Calculated properties

Crystal; Symmetry; Case; Method; Result
hexagonal AgEuP; P6_3/mmc; Eu-151 Mossbauer data; r²SCAN; "isomer shift at Eu nuclei (EuF3 standard) -10.9 mm/s; Eu quadrupole coupling constant -0.50 mm/s; V_zz(Eu) -0.40 ×10²¹ V/m²; EFG asymmetry (Eu) 0.00"
triclinic EuHP4O12; P-1; Eu-151 Mossbauer data; r²SCAN; isomer shift at Eu nuclei (EuF3 standard) 1.6 mm/s
EuNi5; P6/mmm; 151Eu Mössbauer spectrum; r²SCAN; "isomer shift at Eu nuclei (EuF3 standard) -2.6 mm/s; Eu quadrupole coupling constant 6.04 mm/s; V_zz(Eu) 4.81 ×10²¹ V/m²; EFG asymmetry (Eu) 0.00"